Calculated properties

At the r²SCAN+rVV10 level, GeTeSe (P3m1, trigonal) shows a net moment per formula unit of 0.00 μB.
According to r²SCAN+rVV10, SrSnF6 (R-3, rhombohedral) has a net moment per formula unit of 0.00 μB.
According to rev-vdW-DF2, GeSb4Se4 (P-3m1, trigonal) has a net moment per formula unit of 0.00 μB.
According to r²SCAN+rVV10, Li2CuP (P63/mmc) has a net moment per formula unit of 0.00 μB.
According to r2SCAN meta-GGA, CeAuAl3 (I4mm) (remark: the magnetic order is undecided) has a net moment per formula unit of 0.00 μB.
According to PBEsol+SOC, BaCuO2 (P4/nmm, tetragonal) has a net moment per formula unit of 0.26 μB.
According to r2SCAN meta-GGA, MnGa2Se4 (I-4, tetragonal) (remark: other calculations of this phase find no net moment) has a net moment per formula unit of 5.00 μB.
According to r2SCAN meta-GGA, CoRhF6 (R-3) has a net moment per formula unit of 4.0 μB.